CaBi3 (P-1) by r²SCAN+rVV10 -> bare intraband plasma frequency ħω_p 3.44 eV, minimum principal-axis bare plasma energy ħω_p,min 2.03 eV, energy of the lowest-lying plasmon 13.02 eV, −ε1/ε2 at 633 nm 0.11, total solar absorptance of an opaque surface 40 %, VLT (10 nm film) 18 %
Ba2Ti6O11N2 (Cm), gap: own, wavelength: 589, thickness: 500 by r²SCAN with independent particles and r²SCANh's gap -> polarization anisotropy of the absorption onset 0.26 eV, optical absorption coefficient α at 589 nm 0.00 per μm, maximum theoretical power conversion efficiency (PCE) of a solar absorber layer 500 nm thick 4.7 %, ε∞ (IPA) 5.52, Abbe's number 10.1
PdGeBi (C2/m) by r2SCAN meta-GGA -> interband ε2 at 0.5 eV 52, interband ε2 at 0.75 eV 49, interband ε2 at 1 eV 49, interband ε2 at 1.25 eV 42, interband ε2 at 1.5 eV 28, interband ε2 at 2 eV 28
amorphous 40.5HfO2·40.5SiO2·19Ta2O5 by r²SCAN with HSE06's shift (remark: a learned potential made the glass) -> calculated optical band gap (Tauc) 5.225 eV, RI at 633 nm 1.865